[r2SCAN] AlPd2Zn in P4/mmm: cell volume (Z = 1) = 56.24 Å³
[r2SCAN] Y2Ni5Cu5 in Pmmm: unit cell volume (Z = 1) = 165.1 Å³
[HSE06] Cd4S3Se in Pc: unit cell volume = 422.2 Å³, number of formula units Z = 2
[PBEsol] Co7Mn in P4/mmm: volume of the conventional unit cell (8 atoms) = 85.96 Å³